r2SCAN+rVV10 run on Sr3Hg2Sb4 (C2/m) finished: absorption cross section per unit volume of a small sphere in water from 400 to 700 nm = 10 μm²/μm³, absorption cross section per unit volume of a small sphere in water from 700 to 1350 nm = 2.7 μm²/μm³
r2SCAN+U run on orthorhombic PuMn2O6 (Pnnm, orthorhombic) finished: E_hull = 171 meV per atom, ρ = 6.76 g cm⁻³, ΔHf (incl. SOC) = -2.328 eV/atom
r2SCAN with HSE06 band edges run on Sr4Ta2O9 (P63/m), Ti on Ta's site finished: (-/+) charge transition level above the VBM = 1.31 eV, (-/+) charge transition level below the CBM = 4.58 eV, (2-/-) charge transition level above the VBM = 5.30 eV, (2-/-) charge transition level below the CBM = 0.59 eV
G0W0+BSE run on tetragonal WLiCsO4 (I-4, tetragonal) finished: ground-state direct-exciton binding energy = 3.301 eV, EX (lowest bright state) = 4.419 eV, refractive index at 589 nm including excitonic effects = 1.610
r2SCAN+rVV10 run on orthorhombic WRb2S4(1 0 1) surface (Pnma, orthorhombic), top layer 2 S, then Rb finished: position of filled surface states above the valence band edge = 0.42 eV, tensile surface stress τ averaged over in-plane directions = 0.0 N/m
r2SCAN with HSE06 band edges run on Li3Zn2SbO6 (C2/m), Zn vacancy (remark: further charges may be stable) finished: (2-/-) charge transition level above the VBM = 1.28 eV, (2-/-) charge transition level below the CBM = 3.27 eV
HSE06+SOC run on pyrite-type GeN2 (Pa-3, cubic), free carriers (electrons) finished: maximum power factor per unit relaxation time (PF/τ) at 300 K = 24 ×10¹⁰ W/(m K² s), maximum power factor per unit relaxation time (PF/τ) at 600 K = 63 ×10¹⁰ W/(m K² s), maximum power factor per unit relaxation time (PF/τ) at 900 K = 110 ×10¹⁰ W/(m K² s)
GLLB-SC run on As2Se3 (P-3m1), sheet, 1 layer finished: direction-averaged hole mass mh (harmonic mean) = 0.517 m₀
r2SCAN run on triclinic MoRb2As2O9 (P-1, triclinic) (remark: without LO-TO splitting) finished: top zone-centre optical mode = 969 cm⁻¹
r2SCANh run on chalcopyrite InCuSe2 (I-42d, tetragonal) finished: elastic tensor component C33 = 82.4 GPa, elastic tensor component C44 = 34.5 GPa, elastic tensor component C66 = 33.9 GPa
r2SCAN run on tetragonal Zn5AgIr2Mg2 (P4/mbm, tetragonal) finished: plasma frequency = 3.65 eV, √⟨v_F²⟩ = 6.19 ×10⁵ m/s, electrical resistivity times electron MFP = 24.8 ×10⁻¹⁶ Ω m², smallest principal plasma frequency = 3.11 eV, maximum Drude plasma frequency = 4.55 eV, resistivity × MFP along the best axis = 17.7 ×10⁻¹⁶ Ω m²
r2SCAN+rVV10 run on monoclinic UCl3·6H2O (P2/c, monoclinic) finished: number of 1s electrons per hydrogen atom in filled states = 0.4, band center ε_1s − E_VBM of occupied H states = -10.57 eV, number of 3p electrons per chlorine atom in filled states = 5.6, band center ε_3p − E_VBM of occupied Cl states = -4.88 eV
r2SCAN+rVV10, from the optical spectrum run on rhombohedral Sn2S3 (R-3m, rhombohedral) finished: plasma frequency of the conduction electrons = 2.53 eV
r2SCAN run on monoclinic Zn6AgMg2 (C2/m, monoclinic) finished: number of 4d electrons per silver atom in filled states = 9.9, EF-referenced center of mass of the occupied Ag 4d partial DOS = -5.63 eV, number of 3d electrons per zinc atom in filled states = 10, EF-referenced center of mass of the occupied Zn 3d partial DOS = -7.85 eV
r2SCAN+rVV10 run on C16H18ClNO3 (P-1) finished: effective mass of electrons along the crystallographic a axis = 2.5 m₀
r2SCAN shifted to the HSE06 gap run on trigonal Cu2Mg2Ba3P4 (P-3m1, trigonal) finished: calculated onset energy in excess of the band gap Eg = 0.92 eV, photon energy hν at the 10 per micron onset of direct absorption = 2.08 eV, direct contribution to the absorption coefficient at 589 nm = 11 per μm, ideal PCE at 0.5 μm absorber thickness (direct transitions only) = 10.1 %